1. NiGeO2 [P21]: r²SCAN+U E(lowest non-altermagnetic order) − E(lowest altermagnetic order) -6.4 meV per magnetic atom